Simulation summary

formula	symmetry	theory	remark	result
Li6ZnCl8	Fm-3m, cubic	HSE06	-	net magnetic moment 0.00 μB/formula unit
2H-TaTe2	P63/mmc, hexagonal	rev-vdW-DF2	the magnetic order is undecided	net moment per formula unit 0.2 μB
SrCu2Sn2Bi4	Cmmm, orthorhombic	r2SCAN	-	magnetic moment 0.00 μB per formula unit
Sr3Mg2RuO3	P4/nmm, tetragonal	r2SCAN+rVV10	-	total spin moment 0.00 μB/formula unit
CsLiVO3	Cmcm, orthorhombic	PBE+U	another spin order may be lower	magnetic moment 1.00 μB/formula unit
LiSrSb	Pnma	r2SCAN+rVV10	-	magnetic moment 0.00 μB/formula unit
BaHoFe2O5	P4/mmm, tetragonal	r2SCAN	4f moments left out	net magnetic moment 0.00 μB per formula unit
Mn3Ir	Cmcm, orthorhombic	r2SCAN	-	magnetic moment per formula unit 3.89 μB
LuY2Fe3Ge6	Cmmm, orthorhombic	PBE	another spin order may be lower	total magnetic moment 4.48 μB/formula unit
LiRh	Pnma	r2SCAN+rVV10	-	total magnetic moment 0.00 μB/formula unit
LiTlBa2Mg4W2O8(PO4)4	C2/m, monoclinic	r2SCAN+rVV10	-	total magnetic moment 0.00 μB/formula unit
La4VP2Se	P2/m	AM05	not the ground state	magnetic moment 3.92 μB per formula unit
CoPd2AuIn2	P-4m2, tetragonal	r2SCAN	another spin order may be lower	total spin moment 1.88 μB/formula unit
K2Se2	P-62m	r2SCAN+rVV10	-	magnetic moment 0.00 μB per formula unit
Cs2AgScCl6	Fm-3m, cubic	r2SCAN	-	magnetic moment per formula unit 0.00 μB
Fe8Al	R-3	r2SCAN	-	net moment per formula unit 20.23 μB
YCu4In	F-43m, cubic	r2SCAN	-	magnetic moment 0.00 μB per formula unit
CaAg2O4	I41/a, tetragonal	r2SCAN	-	net magnetic moment 0.00 μB per formula unit
HgMn3STe3	Amm2	PBEsol+SOC	not the ground state	magnetic moment per formula unit 14.74 μB
D022 VAl3	I4/mmm	HSE06+D3	-	net moment 0.00 μB/formula unit
PbRuO3	I4/mcm, tetragonal	PBEsol	another spin order may be lower	net moment 1.28 μB per formula unit
CrHfF6	R-3, rhombohedral	HSE06	another spin order may be lower	total magnetic moment 4.0 μB per formula unit
Ru3Ge	Pnma	r2SCAN	-	net moment per formula unit 0.00 μB
PuAl2	Fd-3m, cubic	WC	not the ground state	total magnetic moment 5.50 μB/formula unit